Calculated properties

Ta₃TiSe₆ in P6₃22 by r2SCAN -> Ti 3d PDOS per atom integrated over occupied states 2.8, centre of gravity of the occupied Ti 3d states with respect to the Fermi energy -2.49 eV, Ta 5d PDOS per atom integrated over occupied states 4.1, centre of gravity of the occupied Ta 5d states with respect to the Fermi energy -3.21 eV, Se 4p PDOS per atom integrated over occupied states 4.4, centre of gravity of the occupied Se 4p states with respect to the Fermi energy -4.32 eV
NiCuCsF₅ in Imma by r2SCAN+U -> Cs 5p PDOS per atom integrated over occupied states 6.0, mean energy of the filled cesium 5p states measured from the valence band edge -5.51 eV, Cu 3d PDOS per atom integrated over occupied states 9.1, mean energy of the filled copper 3d states measured from the valence band edge -3.49 eV, Ni 3d PDOS per atom integrated over occupied states 8.1, mean energy of the filled nickel 3d states measured from the valence band edge -1.66 eV
MnMoN2 in Pbcm by r2SCAN -> Mn 3d PDOS per atom integrated over occupied states 5.3, mean energy of the filled manganese 3d states measured from the valence band edge -3.22 eV, Mo 4d PDOS per atom integrated over occupied states 4.3, mean energy of the filled molybdenum 4d states measured from the valence band edge -4.21 eV, N 2p PDOS per atom integrated over occupied states 4.2, mean energy of the filled nitrogen 2p states measured from the valence band edge -5.09 eV
Sn₇Sc₃ in Cmmm by r2SCAN -> Sc 3d PDOS per atom integrated over occupied states 1.9, centre of gravity of the occupied Sc 3d states with respect to the Fermi energy -1.91 eV, Sn 5s PDOS per atom integrated over occupied states 1.5, centre of gravity of the occupied Sn 5s states with respect to the Fermi energy -7.27 eV, Sn 5p PDOS per atom integrated over occupied states 2.7, centre of gravity of the occupied Sn 5p states with respect to the Fermi energy -3.31 eV
Sr(H2SO4)(HSO4)2 in P-1 by r2SCAN+rVV10 -> H 1s PDOS per atom integrated over occupied states 0.4, mean energy of the filled hydrogen 1s states measured from the valence band edge -8.30 eV, S 3p PDOS per atom integrated over occupied states 1.3, mean energy of the filled sulfur 3p states measured from the valence band edge -6.15 eV, O 2p PDOS per atom integrated over occupied states 4.9, mean energy of the filled oxygen 2p states measured from the valence band edge -2.86 eV
BaPbC₂O₆ in C2/c by r2SCAN -> Ba 5p PDOS per atom integrated over occupied states 6.0, mean energy of the filled barium 5p states measured from the valence band edge -10.62 eV, Pb 6s PDOS per atom integrated over occupied states 1.9, mean energy of the filled lead 6s states measured from the valence band edge -4.97 eV, Pb 6p PDOS per atom integrated over occupied states 0.8, mean energy of the filled lead 6p states measured from the valence band edge -3.98 eV
Cu₄BaAs₂ in R3̄m by r2SCAN -> As 4p PDOS per atom integrated over occupied states 4.4, centre of gravity of the occupied As 4p states with respect to the Fermi energy -3.65 eV
MnCa₂N₃ in C2/c by r2SCAN -> Mn 3d PDOS per atom integrated over occupied states 5.1, mean energy of the filled manganese 3d states measured from the valence band edge -4.09 eV, N 2p PDOS per atom integrated over occupied states 4.4, mean energy of the filled nitrogen 2p states measured from the valence band edge -3.37 eV
PaTl₂LiS₄ in P2/m by r2SCAN+rVV10 -> Tl 6s PDOS per atom integrated over occupied states 1.8, mean energy of the filled thallium 6s states measured from the valence band edge -4.21 eV, Tl 6p PDOS per atom integrated over occupied states 0.9, Pa 6d PDOS per atom integrated over occupied states 2.8, Pa 5f PDOS per atom integrated over occupied states 1.7, mean energy of the filled protactinium 5f states measured from the valence band edge -1.47 eV
CdCr₂P₄O₁₄ in P1̄ by r2SCAN+U -> Cd 4d PDOS per atom integrated over occupied states 10, mean energy of the filled cadmium 4d states measured from the valence band edge -7.68 eV, Cr 3d PDOS per atom integrated over occupied states 4.0, mean energy of the filled chromium 3d states measured from the valence band edge -2.45 eV, P 3p PDOS per atom integrated over occupied states 1.1, mean energy of the filled phosphorus 3p states measured from the valence band edge -6.34 eV
Ag4CdGe2S7 in Cc by r2SCAN -> Ag 4d PDOS per atom integrated over occupied states 9.8, mean energy of the filled silver 4d states measured from the valence band edge -2.95 eV, Cd 4d PDOS per atom integrated over occupied states 10, mean energy of the filled cadmium 4d states measured from the valence band edge -8.39 eV, Ge 4s PDOS per atom integrated over occupied states 1.2, mean energy of the filled germanium 4s states measured from the valence band edge -10.49 eV
C₈H₆N₂O₅W in P1̄ by r2SCAN+rVV10 -> W 5d PDOS per atom integrated over occupied states 5.1, mean energy of the filled tungsten 5d states measured from the valence band edge -2.12 eV, C 2p PDOS per atom integrated over occupied states 2.4, mean energy of the filled carbon 2p states measured from the valence band edge -5.57 eV, O 2p PDOS per atom integrated over occupied states 4.4, mean energy of the filled oxygen 2p states measured from the valence band edge -6.34 eV
HfTiNi4Al2 in P-6m2 by r2SCAN -> Hf 5d PDOS per atom integrated over occupied states 3.1, centre of gravity of the occupied Hf 5d states with respect to the Fermi energy -2.52 eV, Ti 3d PDOS per atom integrated over occupied states 2.8, centre of gravity of the occupied Ti 3d states with respect to the Fermi energy -1.96 eV, Ni 3d PDOS per atom integrated over occupied states 8.8, centre of gravity of the occupied Ni 3d states with respect to the Fermi energy -2.16 eV
BeKCsBr₄ in P2₁/m by r2SCAN+rVV10 -> Cs 5p PDOS per atom integrated over occupied states 6.0, mean energy of the filled cesium 5p states measured from the valence band edge -6.54 eV, K 3p PDOS per atom integrated over occupied states 6.0, mean energy of the filled potassium 3p states measured from the valence band edge -11.84 eV, Br 4p PDOS per atom integrated over occupied states 5.5, mean energy of the filled bromine 4p states measured from the valence band edge -1.17 eV
TlAs₄F₁₃ in I4̄ by r2SCAN -> Tl 6s PDOS per atom integrated over occupied states 2.0, mean energy of the filled thallium 6s states measured from the valence band edge -1.23 eV, Tl 6p PDOS per atom integrated over occupied states 0.3, mean energy of the filled thallium 6p states measured from the valence band edge -3.43 eV, As 4s PDOS per atom integrated over occupied states 1.6, mean energy of the filled arsenic 4s states measured from the valence band edge -5.97 eV
Y6PSe3S2 in C2/m by r2SCAN -> Y 4d PDOS per atom integrated over occupied states 2.1, P 3p PDOS per atom integrated over occupied states 3.9, centre of gravity of the occupied P 3p states with respect to the Fermi energy -3.73 eV, Se 4p PDOS per atom integrated over occupied states 4.7, centre of gravity of the occupied Se 4p states with respect to the Fermi energy -4.87 eV, S 3p PDOS per atom integrated over occupied states 4.6
AgSc₆Te₂ in Pnma by r2SCAN -> Te 5p PDOS per atom integrated over occupied states 4.6, centre of gravity of the occupied Te 5p states with respect to the Fermi energy -4.35 eV
Pd₂RuLa₃ in Cmmm by r2SCAN -> La 5d PDOS per atom integrated over occupied states 2.1, centre of gravity of the occupied La 5d states with respect to the Fermi energy -2.32 eV, La 4f PDOS per atom integrated over occupied states 0.2, centre of gravity of the occupied La 4f states with respect to the Fermi energy -1.87 eV, Ru 4d PDOS per atom integrated over occupied states 7.4, centre of gravity of the occupied Ru 4d states with respect to the Fermi energy -1.64 eV
FeBa₃O₅ in Pnma by r2SCAN+U -> Ba 5p PDOS per atom integrated over occupied states 5.9, mean energy of the filled barium 5p states measured from the valence band edge -11.38 eV, Fe 3d PDOS per atom integrated over occupied states 5.8, mean energy of the filled iron 3d states measured from the valence band edge -5.40 eV, O 2p PDOS per atom integrated over occupied states 5.2, mean energy of the filled oxygen 2p states measured from the valence band edge -2.32 eV
Zn₃NiLa₄ in P4/mmm by r2SCAN -> Zn 3d PDOS per atom integrated over occupied states 9.9, centre of gravity of the occupied Zn 3d states with respect to the Fermi energy -7.18 eV
Ag₃Sc₃Sb₄ in I4̄3d by r2SCAN -> Sb 5p PDOS per atom integrated over occupied states 3.9, mean energy of the filled antimony 5p states measured from the valence band edge -2.70 eV
BaMgAu2Ga in I-4m2 by r2SCAN -> Ga 4p PDOS per atom integrated over occupied states 2.8, centre of gravity of the occupied Ga 4p states with respect to the Fermi energy -2.86 eV
KRb₂Cs₃As₂ in P3m1 by r2SCAN+rVV10 -> Cs 5p PDOS per atom integrated over occupied states 6.0, mean energy of the filled cesium 5p states measured from the valence band edge -9.97 eV, Rb 4p PDOS per atom integrated over occupied states 6.0, mean energy of the filled rubidium 4p states measured from the valence band edge -12.29 eV, K 3p PDOS per atom integrated over occupied states 6.0, mean energy of the filled potassium 3p states measured from the valence band edge -15.48 eV
AlAgPdZr in F4̄3m by r2SCAN -> Al 3p PDOS per atom integrated over occupied states 2.6, centre of gravity of the occupied Al 3p states with respect to the Fermi energy -2.89 eV